DFT results

crystal; space group; functional; result
barium zinc fluoride (BaZnF4); Cmc21; HSEsol; "stiffness matrix element C33 87.4 GPa; stiffness matrix element C44 20.9 GPa; stiffness matrix element C66 29.9 GPa"
ScPdIn2; P4/mmm; PBEsol; "stiffness matrix element C33 118.6 GPa; stiffness matrix element C44 59.88 GPa; isotropically averaged Drude plasma energy 4.819 eV; intraband plasma frequency ω_p (E ∥ ab) 4.698 eV; unscreened plasma frequency along c 5.053 eV; ρ_0λ averaged over transport directions 11.22 10⁻¹⁶ Ω m²"